Computed values

Sr2SnO4 (Cmce) / r2SCAN / frequency of the most intense Raman mode 574 cm⁻¹ / percentage of the total Raman spectral area in the strongest line 68 / Raman efficiency dS/dΩ of the most intense line 120 ×10⁻⁹ per cm per sr / total Raman scattering efficiency S 170 ×10⁻⁹ per cm per sr / mean ε∞ 3.64
Sn2Ge3S2Se3 (No. 160), at 2 GPa / r2SCAN / lowest optical-branch frequency at the BZ center (negative for an imaginary mode) 37.69 cm⁻¹
BiLi4RbCsSb (No. 25), at 4 GPa / PET-OMat-S (machine-learned potential) / lowest optical-branch frequency at the BZ center (negative for an imaginary mode) 45.78 cm⁻¹
LiAlS2O8 (No. 12) / r2SCAN / me* 0.59 m_e
Sc5Pd6Ag (Immm) / r2SCAN / zz component of the Ag electric-field-gradient tensor in its principal axis system -1.76 ×10²¹ V/m² / Ag-site field-gradient asymmetry parameter 0.67
VNi2TeSe2 (No. 11) / r2SCAN+rVV10 / total magnetic moment per atom 0.00 μ_B/atom
Bi2Ca2O2S3 (No. 12), at 300 K / r2SCAN / median vg (heat carriers, highest-κ direction) 1.9 km/s / median relaxation time of heat-carrying phonons along the highest-κ direction 4.6 ps
ZnCuP4O12 (No. 15) / r2SCAN / electron effective mass along the c axis 14 m_e / electron effective mass along the b axis 30 m_e
Bi2MoO6 (Aea2), Pd on Bi's site / r2SCAN, against HSE06's band edges / donor level below the CBM 2.01 eV / acceptor level above the VBM 1.20 eV / depth ΔE of the deepest defect level from the closer of Ec and Ev 1.20 eV / defect PL peak position 1.18 eV / defect capture barrier Eb (classical) 0.44 eV
calcium tin oxide CaSn5O11 (No. 63) / HSE06 / theoretical Eg 2.28 eV
calcium copper antimonide CaCuSb (No. 194) / r2SCAN / incompressibility 58 GPa
potassium calcium erbium chloride KCaErCl6 (No. 163) / r2SCAN+rVV10 / density of states effective mass for electrons 5.8 m_e / effective density of states at the conduction band edge at 300 K 3.5e+20 cm⁻³ / energy difference between the first and second conduction bands 0.00 eV
thallium aluminum bromide TlAlBr4 (No. 13) / r2SCAN+rVV10 / energy above the convex hull 0.0 meV atom⁻¹ / cohesive energy 3.21 eV atom⁻¹ / mass density 4.60 g/cc / ΔEf with SOC -1.175 eV atom⁻¹
Ba-Ni-Rh compound BaNi2Rh (No. 166) / r2SCAN / unscreened intraband plasma energy 2.75 eV / minimum unscreened plasma energy over polarizations 0.49 eV / energy of the lowest plasmon mode 7.07 eV / plasmonic FOM (−Re ε/Im ε) at 633 nm 0.22 / percentage of solar radiation absorbed by an opaque slab 40 %
yttrium tin fluoride YSnF7 (No. 14) / r2SCAN / C11 98.7 GPa / C12 24.1 GPa / C13 42.5 GPa / C22 71.8 GPa / C23 42.4 GPa / C33 108 GPa
amorphous Si57Al34Y9 oxide / r2SCAN with HSE06's shift (remark: a learned potential made the glass) / theoretical Tauc gap 6.535 eV / real part of the refractive index at 633 nm 1.591